At the r²SCAN level, Hf4C2AsS (P-6m2) shows a volume of the conventional unit cell (8 atoms) of 122.7 Å³.

According to HSE, antiperovskite Y3AlC has a volume of the conventional unit cell of 116.3 Å³ and a number of formula units Z of 1.

At the r2SCAN+rVV10 level, C13H13N3O3 (P21) shows a volume of the conventional unit cell (64 atoms) of 574.1 Å³.

According to r2SCAN+rVV10, NaSnP (P63mc) has a volume of the conventional unit cell (Z = 2) of 150.8 Å³ and a volume per atom of 25.13 Å³.